First-principles data

hexagonal ZrMoN₂ (P-6m2)
functional: DFT (PBE)
conventional cell volume (4 atoms): 44.14 Å³